r2SCAN with spin–orbit coupling gives electrons in orthorhombic AgYBaTeSe2 in No. 63 a Seebeck coefficient at 900 K (doping 1e+18 per cm³) of -618 μV/K, a Seebeck coefficient at 900 K (doping 1e+19 per cm³) of -425 μV/K, a Seebeck coefficient at 900 K (doping 1e+20 per cm³) of -233 μV/K and a Seebeck coefficient at 900 K (doping 1e+21 per cm³) of -79 μV/K.
r2SCAN with spin–orbit coupling predicts that electrons in luzonite Ga0.75Al0.25As in No. 215 has a Seebeck coefficient at 900 K (doping 1e+18 per cm³) of -521 μV/K, a Seebeck coefficient at 900 K (doping 1e+19 per cm³) of -335 μV/K and a Seebeck coefficient at 900 K (doping 1e+20 per cm³) of -184 μV/K.
r2SCAN with spin–orbit coupling gives holes in orthorhombic Hf3PN6 in No. 36 (remark: The undoped crystal's own electrons and holes change the coefficient by 10 μV/K or more up to 10²¹ per cm³ at 300 K, up to 10²¹ at 600 K and up to 10²¹ at 900 K, and the second set's often at heavier doping and lower temperature too. Those values, of which some even have their sign reversed, hang on the overlap, and on giving electrons and holes the same relaxation time. r2SCAN can close a real gap. HSE06 gives these bands no gap) a Seebeck coefficient at 900 K (doping 1e+18 per cm³) of -3 μV/K, a Seebeck coefficient at 900 K (doping 1e+19 per cm³) of -3 μV/K, a Seebeck coefficient at 900 K (doping 1e+20 per cm³) of -4 μV/K and a Seebeck coefficient at 900 K (doping 1e+21 per cm³) of -8 μV/K.
HSE06 with spin–orbit coupling predicts that electrons in tetragonal PtSO4 (platinum(II) sulfate) in No. 84 (remark: The electrons are so heavy that they may hop rather than move in bands, which the calculation assumes) has a Seebeck coefficient at 900 K (doping 1e+18 per cm³) of -848 μV/K, a Seebeck coefficient at 900 K (doping 1e+19 per cm³) of -650 μV/K, a Seebeck coefficient at 900 K (doping 1e+20 per cm³) of -451 μV/K and a Seebeck coefficient at 900 K (doping 1e+21 per cm³) of -252 μV/K.